DFT-r2SCAN gives the Ta-Rh-Au compound Ta2Rh2Au (P4/mbm) a N(E_F) with SOC of 0.68 per eV per atom. r²SCAN+rVV10 with HSE06 band edges predicts that rhombohedral CdCl2(0001) grown on fluorite ThO2(111), fit 2 has a valence band step from the substrate to the film of -1.87 eV and a conduction band step from the substrate to the film of -3.04 eV. r²SCAN+U+rVV10 predicts that FeSb2F12 (P-1) (remark: without LO-TO splitting) has an ω_max(Γ) of 704 1/cm. DFT-r2SCAN gives MgPtP (magnesium platinum phosphide) (Pmc21) a spectral reflectance R(λ) at 450 nm of 43 %, a spectral reflectance R(λ) at 550 nm of 43 %, a spectral reflectance R(λ) at 633 nm of 43 % and a spectral reflectance R(λ) at 650 nm of 42 %. DFT-r2SCAN predicts that the (10-11) surface of Ca-Au-Al compound CaAu3Al7 (R-3c) (terminated by half a plane of AuAl, with Al beneath) has a surface energy of 1.26 J/m2. r²SCAN+rVV10 predicts that K5TlBr6 (potassium thallium bromide) (C2/m) has an occupation n_3p per K atom of 6.0, an occupied K 3p band centre relative to the VBM of -12.15 eV, an occupation n_6s per Tl atom of 1.9, an occupied Tl 6s band centre relative to the VBM of -3.21 eV, an occupation n_6p per Tl atom of 0.8 and an occupation n_4p per Br atom of 5.7. DFT-r2SCAN gives the Y-Ga-Al compound Y2Ga3Al3 (R-3m) an EFG V_zz (Ga) of 6.69 ×10²¹ V/m², an EFG asymmetry (Ga) of 0.28, a size of the Ga NMR quadrupolar coupling C_Q of 27.7 MHz, a highest-frequency Ga NQR line of 14.0 MHz, an EFG V_zz (Al) of 0.94 ×10²¹ V/m² and an EFG asymmetry (Al) of 0.51. r²SCAN+rVV10 gives Tl2CeScTe4 (thallium cerium scandium telluride) (P2/m) a largest local spin moment inside an integration sphere of 1.05 μB. PBE0 gives AgTe (Pnma) a calculated E_g of 1.41 eV. As measured, it has a band gap of 0.73 eV (orthorhombic). DFT-r2SCAN gives the Hf-Ru-Ga compound Hf5Ru6Ga (Immm) a plasma frequency ω_p of 3.75 eV, a Fermi velocity v_F (rms) of 6.64 ×10⁵ m/s, a product of electrical resistivity ρ and carrier mean free path λ of 23.9 ×10⁻¹⁶ Ω m², a lowest plasma frequency ω_p of 3.55 eV, a largest principal value of ω_p of 4.05 eV and a figure of merit ρλ along the optimal transport axis of 20.9 ×10⁻¹⁶ Ω m². r²SCAN+rVV10 with HSE06 band edges gives tetragonal CdSiAs2(110) contacted by hexagonal Hf(0001) (remark: this method failed a lab check: a barrier's change between two metals on one substrate) an electron Schottky barrier of 0.505 eV and a hole Schottky barrier of 0.948 eV. GFN1-xTB (tight binding) predicts that Al4As3Sb (P3m1) (in the Ga4As3Sb lattice) has a lowest zone-center optical phonon frequency (negative if imaginary) of 29.78 1/cm.